First-principles data

HgGa4As4S in R3m, at 300 K by r²SCAN → phonon thermal conductivity along the a axis 8.2 W/m·K, lattice thermal conductivity along the b axis 8.2 W/m·K, lattice thermal conductivity along the c axis 1.9 W/m·K
LaYZn2As2O2 in #99, V(Zn) by HSE (remark: further charges may be stable) → (2−/0) defect level above the top of the valence band 0.19 eV, (2−/0) defect level below the bottom of the conduction band 1.38 eV